DFT results

LuNaO2 in P63/mmc was studied in LDA, where its average high-frequency dielectric constant equals 3.740, its polarization-averaged long-wavelength refractive index equals 1.934 and its Δn (ne − no) equals -0.259.

Within r2SCAN+rVV10, face-centered cubic Rh(100) on top of hexagonal Nb3Te4(11-20), fit 3 is found to have an ideal work of separation (W_sep) of 2.45 J/m^2, a minimum interfacial distance of 2.46 angstrom and a V_CPD of 0.659 eV.

C18H8N5S2 in P21/m was studied in r2SCAN+rVV10, where its wavelength of the dip in R(λ) equals 530 nm and its R at the reflectance dip equals 8 %.

Within r2SCAN+rVV10, a self-trapped hole in SrCaTeSe in R3m (remark: no self-trapped carrier was found) is found to have an energy gain of the trapped state over the delocalized state of 0.00 eV.

Within r2SCAN, LiHSe in Cc (under uniaxial strain of -0.8% in the [001] direction) (remark: without LO-TO splitting) is found to have a top zone-centre optical mode of 2365 1/cm.

Fe3O2F2 in Pmma was studied in HSE06, where its theoretical minimum vertical gap between the valence and conduction bands equals 2.14 eV.

tetragonal TaO2(100) on top of cubic BAs(110) was studied in r2SCAN+rVV10, where its minimum interfacial distance equals 1.40 angstrom and its potential step due to the interface dipole equals 0.440 eV.

Within PET-OMat-S+D3(BJ) (machine-learned potential), a sheet of Ag2TeI6 in P-31m (1-layer) is found to have a cleaving energy of 0.2 J/m^2.